Computed values

DFT-r2SCAN gives TiTaMn4 (P63mc) (remark: the magnetic order is undecided) a magnetization of 0.35 T and an absolute spin polarisation at the Fermi level of 24 %.
DFT-r2SCAN predicts that AlMgCe3S7 (P63) has a dNN(Al–S) of 2.23 Å, a dNN(Mg–S) of 2.56 Å and a dNN(Ce–S) of 2.85 Å.